Computed values

Q: What does r²SCAN+rVV10 give for Pb3TaS2 (P-6m2)?
A: The total magnetic moment is 0.00 μB per formula unit.